Computed values

We ran SCAN on Ta3NbO10 (space group P1) (-3% uniaxial strain along [100]) and found that its calculated minimum direct band gap is 3.465 eV.
We ran r2SCAN meta-GGA on tetragonal MgMnGe (space group P4/nmm) and found that its bare Drude plasma energy is 1.91 eV, its minimum unscreened plasma energy over polarizations is 1.74 eV, its energy of the lowest plasmon mode is 15.76 eV, its percentage of solar radiation absorbed by an opaque slab is 54 %, its daylight transmittance of a 10 nm film is 21 % and its spectral width of the hyperbolic regime is 0.00 eV.
When monoclinic CaCrP₄O₁₂ (space group C2/c) is calculated with r2SCAN+U, the magnetization is 0.20 T.
We ran r2SCAN + spin-orbit coupling on cubic Hg₃ZnS₄ (space group P-43m) (remark: The undoped crystal's own electrons and holes change the coefficient by 10 μV/K or more up to 10¹⁹ per cm³ at 600 K and up to 10¹⁹ at 900 K, and the second set's often at heavier doping and lower temperature too. Those values, of which some even have their sign reversed, hang on the gap, and on giving electrons and holes the same relaxation time. r2SCAN usually makes a gap too narrow. HSE06 gives these bands a gap of 1.04 eV) and found that its intrinsic Seebeck coefficient at 300 K with DOS scattering is -604 uV/K, its intrinsic Seebeck coefficient at 600 K with DOS scattering is -266 uV/K and its intrinsic Seebeck coefficient at 900 K with DOS scattering is -165 uV/K.
We ran r2SCAN meta-GGA on orthorhombic Sc₄Co₃NiIn₂ (space group Amm2) (remark: the magnetic order is undecided) and found that its largest local moment is 1.45 μB, its magnetization is 0.00 T, its magnitude of the spin polarization at the Fermi level is 0.00 % and its energy advantage of parallel spin alignment over the best alternative arrangement is -3 meV per magnetic atom.
When monoclinic Ca₃Au₂Zn₄ (space group C2/m) is calculated with r2SCAN meta-GGA, the 44 component of the elastic stiffness tensor in Voigt notation is 21.8 GPa, the 55 component of the elastic stiffness tensor in Voigt notation is 18.8 GPa, the 66 component of the elastic stiffness tensor in Voigt notation is 21.7 GPa, the 15 component of the elastic stiffness tensor in Voigt notation is -12.0 GPa, the 25 component of the elastic stiffness tensor in Voigt notation is -14.7 GPa and the 35 component of the elastic stiffness tensor in Voigt notation is -13.0 GPa.
We ran r2SCAN+rVV10 on tetragonal SnS (100) (space group I4/m) (11.1 Å thick film) and found that its surface energy γ is 0.17 J/m².
When the cubic MgAu(110)/tetragonal Sn(100) interface is calculated with r2SCAN+rVV10, the work of separation per unit area is 1.31 J/m², the minimum atom–atom distance between film and substrate is 2.76 Å and the contact potential difference V_CPD is -0.0291 eV.
We ran r2SCAN meta-GGA on monoclinic Ca₈RhIn₂ (space group C2/m) and found that its ⟨q_Bader⟩(Ca) is 1.18 e, its ⟨q_Bader⟩(Rh) is -3.57 e and its ⟨q_Bader⟩(In) is -2.95 e.
We ran r2SCAN+U on CeZr2MoO8 (space group Cmmm) and found that its magnitude of C_Q(Mo) is 9.38 MHz and its highest Mo NQR frequency is 2.81 MHz.
We ran r2SCAN meta-GGA on alpha-ZrSi (space group Pnma) and found that its S11 at 0 K is 5.48 1/TPa, its S22 at 0 K is 5.16 1/TPa, its S33 at 0 K is 3.69 1/TPa, its S12 at 0 K is -2.12 1/TPa, its S13 at 0 K is -0.89 1/TPa and its S23 at 0 K is -0.73 1/TPa.
We ran DFT (PBEsol) on a neutral Vac_Ga center in cubic VIrCoGa (space group F-43m) (relative to the pure elements, supercell of 32 atoms) and found that its defect formation enthalpy ΔH_f is 2.29 eV.
When C16H11NO3 (space group P-1) is calculated with r2SCAN+rVV10, the zz component of the N electric-field-gradient tensor in its principal axis system is -6.24 ×10²¹ V/m², the N-site field-gradient asymmetry parameter is 0.38, the magnitude of C_Q(N) is 3.09 MHz and the highest N NQR frequency is 2.61 MHz.
We ran r2SCAN + spin-orbit coupling on electrons in tetragonal Ag₂CdSnTe₄ (space group I-42m) (remark: The undoped crystal's own electrons and holes change the coefficient by 10 μV/K or more up to 10¹⁸ per cm³ at 300 K, up to 10¹⁹ at 600 K and up to 10¹⁹ at 900 K, and the second set's often at heavier doping and lower temperature too. Those values hang on the gap, and on giving electrons and holes the same relaxation time. r2SCAN usually makes a gap too narrow. HSE06 gives these bands a gap of 0.38 eV) and found that its maximum PF/τ at 300 K with a Seebeck coefficient of at least 100 μV/K in magnitude is 3.3 ×10¹⁰ W/(m K² s).
When cubic Ti₆PdPt (space group Pm-3) is calculated with r2SCAN meta-GGA, the formation energy from the elements is -0.52 eV per atom.
When orthorhombic LuSi (space group Cmcm) is calculated with HISS, the lowest zone-centre optic mode frequency (negative when imaginary) is 115.7 cm⁻¹.
We ran r2SCAN meta-GGA on SrAl2O4 (space group P6122) and found that its isotropic average of the electronic dielectric tensor is 2.76.
When TaPt4Be3 (space group P4/mmm) is calculated with r2SCAN meta-GGA, the interband imaginary permittivity ε″ at 0.5 eV is 34, the interband imaginary permittivity ε″ at 0.75 eV is 26, the interband imaginary permittivity ε″ at 1 eV is 27, the interband imaginary permittivity ε″ at 1.25 eV is 27, the interband imaginary permittivity ε″ at 1.5 eV is 28 and the interband imaginary permittivity ε″ at 2 eV is 22.
When orthorhombic Zr₃NiO (space group Cmcm) is calculated with r2SCAN meta-GGA, the Zr 4d partial density of states at the Fermi level per eV per Zr atom is 0.75, the Ni 3d partial density of states at the Fermi level per eV per Ni atom is 0.48 and the O 2p partial density of states at the Fermi level per eV per O atom is 0.042.
We ran r2SCAN meta-GGA on a neutral V_In center in tetragonal Pd₅InAs (space group P4/mmm) (indium-rich environment) and found that its defect formation enthalpy ΔH_f is 3.29 eV.
When orthorhombic RbCuNpSe₃ (space group Cmcm) is calculated with HSE06 hybrid DFT, the calculated minimum direct energy gap is 1.92 eV.
When orthorhombic Ta₆Mo₅Si (space group Immm) is calculated with r2SCAN meta-GGA, the unscreened plasma frequency is 4.03 eV, the root-mean-square Fermi velocity is 4.52 ×10⁵ m/s, the λ × ρ_0 is 14.8 ×10⁻¹⁶ Ω m², the smallest principal plasma frequency is 3.64 eV, the ω_p,max is 4.39 eV and the ρλ along the most favorable axis is 12.0 ×10⁻¹⁶ Ω m².
We ran r2SCAN meta-GGA on HfPdAu (space group I4mm) and found that its B_0 is 177 GPa.
We ran r2SCAN+rVV10 on L12 TiZn3 (space group Pm-3m) (remark: doubtful: it includes the strain energy of another functional's geometry) and found that its formation energy from the elements is -0.22 eV per atom.